{"compound": "film of InGaAs2 (112) [zincblende (110)] on AlInP2 (100) [zincblende (110)], coincidence cell 3", "method": "r2SCAN+rVV10", "remark": "not checked against measurements", "valence offset (film less substrate) [eV]": 0.67, "conduction offset (film less substrate) [eV]": -0.89}
{"compound": "film of CdZnTe2 (100) [zincblende (110)] on tetragonal ZrO2 (100)", "method": "r2SCAN+rVV10 with HSE06 band edges", "valence offset (film less substrate) [eV]": 3.54, "conduction offset (film less substrate) [eV]": -0.62}
{"compound": "Cmc21 HfGeTe4(010) on Im-3 IrP3(110)", "method": "r2SCAN+rVV10 with HSE06 band edges", "valence offset (film less substrate) [eV]": -0.44, "conduction offset (film less substrate) [eV]": -0.49}
{"compound": "C2/c Ta2O5(100) on P63/mmc K3P(0001)", "method": "r2SCAN+rVV10 with HSE06 band edges", "valence offset (film less substrate) [eV]": -4.22, "conduction offset (film less substrate) [eV]": -0.40}
{"compound": "Ia-3 Ho2O3(100) on P21/c TaON(100)", "method": "r2SCAN+rVV10 with HSE06 band edges", "remark": "4f levels left out", "valence offset (film less substrate) [eV]": -0.129, "conduction offset (film less substrate) [eV]": 2.33}
{"compound": "film of c-BN (110) on SrMoO4 (112)", "method": "r2SCAN+rVV10 with HSE06 band edges", "valence offset (film less substrate) [eV]": 1.85, "conduction offset (film less substrate) [eV]": 2.46}
{"compound": "film of FeS2 (100) on Cu2ZnSnS4 (100)", "method": "r2SCAN+rVV10 with HSE06 band edges", "valence offset (film less substrate) [eV]": -0.934, "conduction offset (film less substrate) [eV]": -0.0243}
{"compound": "film of Sr3SiO5 (110) on WS2 (0001)", "method": "r2SCAN+rVV10 with HSE06 band edges", "valence offset (film less substrate) [eV]": 0.03, "conduction offset (film less substrate) [eV]": 4.14}
{"compound": "film of GaSb (110) on InAs (110)", "method": "r2SCAN+rVV10", "valence offset (film less substrate) [eV]": 0.60, "lab value": "the interface of GaSb with InAs: valence band offset 0.51 eV (GaSb's edge is the higher, 300 K, from measured broken-gap overlap plus InAs gap)"}
{"compound": "film of CaMg2Sb2 (0001) on Cs2GeF6 (111)", "method": "r2SCAN+rVV10 with HSE06 band edges", "valence offset (film less substrate) [eV]": 7.01, "conduction offset (film less substrate) [eV]": -0.610}
{"compound": "R-3m KYS2(10-14) on P-3m1 CaI2(0001)", "method": "r2SCAN+rVV10 with HSE06 band edges", "valence offset (film less substrate) [eV]": 1.54, "conduction offset (film less substrate) [eV]": 0.510}
{"compound": "film of Ba2SnO4 (001) on Ge2As2Te5 (0001)", "method": "r2SCAN+rVV10 with HSE06 band edges", "valence offset (film less substrate) [eV]": -0.86, "conduction offset (film less substrate) [eV]": 3.11}